DFT results

Calculations on FeInIrS5 in P2/m, No. 10 with r2SCAN+rVV10 yield a D_calc of 5.64 g/cm^3, a ΔE vs. competing phases of 67 meV/atom and a cohesion energy of 4.37 eV atom⁻¹.